First-principles data

Compound, Symmetry, Theory, Result
BiSb2Te4, #166, r2SCAN+rVV10, bare conduction-electron plasma energy Ep 4.46 eV; lowest principal unscreened plasma frequency 3.28 eV; plasmonic figure of merit −ε′/ε″ at 633 nm 0.58; solar absorptance of an opaque sample 29 %; light transmittance τv of a 10 nm layer 10 %; average interband ε₂ between 800 and 2500 nm 36
La4SbAsTe2, #10, r2SCAN+rVV10, bare conduction-electron plasma energy Ep 3.45 eV; lowest principal unscreened plasma frequency 3.30 eV; lowest volume plasmon energy Ep 1.30 eV; energy width of the transparent range above the plasmon 0.24 eV; solar absorptance of an opaque sample 63 %; light transmittance τv of a 10 nm layer 55 %
Sc3Au5, #123, DFT-r2SCAN, bare conduction-electron plasma energy Ep 4.22 eV; lowest principal unscreened plasma frequency 3.83 eV; lowest volume plasmon energy Ep 11.58 eV; solar absorptance of an opaque sample 50 %; light transmittance τv of a 10 nm layer 26 %; width of the hyperbolic frequency range 0.00 eV
BaPdAgAu, R3m, DFT-r2SCAN, bare conduction-electron plasma energy Ep 4.67 eV; lowest principal unscreened plasma frequency 2.86 eV; lowest volume plasmon energy Ep 19.88 eV; plasmonic figure of merit −ε′/ε″ at 633 nm 0.15; solar absorptance of an opaque sample 46 %; light transmittance τv of a 10 nm layer 47 %